DFT results

CuHg2GaS4 (space group Cm, monoclinic)
functional: HSE06 hybrid DFT
energy of formation: -0.43 eV per atom

Ti2Ga2Al (space group P4/m, tetragonal)
functional: r2SCAN meta-GGA
energy of formation: -0.49 eV per atom